BaSr2TiO5 (space group Immm)
functional: r²SCAN
phonon cut-off frequency ν_max: 761 cm-1
highest long-wavelength LO phonon frequency ω_LO: 667 cm-1
centroid of the phonon DOS: 277 cm-1
T_D derived from the average phonon frequency: 531 K
largest phonon band gap: 0 cm-1
energy of zero-point lattice vibrations: 51.5 meV per atom

Sm₂SCl₄ (space group No. 15)
functional: r²SCAN
phonon cut-off frequency ν_max: 328 cm-1
highest long-wavelength LO phonon frequency ω_LO: 328 cm-1
centroid of the phonon DOS: 160 cm-1
T_D derived from the average phonon frequency: 308 K
largest phonon band gap: 9 cm-1
energy of zero-point lattice vibrations: 29.8 meV per atom

Ba₂GaF₈ (space group No. 2)
functional: r²SCAN
remark: has imaginary modes; may be too low, without LO-TO splitting
phonon cut-off frequency ν_max: 531 cm-1

Ir₃S₈ (space group No. 148)
functional: r²SCAN
remark: may be too low, without LO-TO splitting
phonon cut-off frequency ν_max: 442 cm-1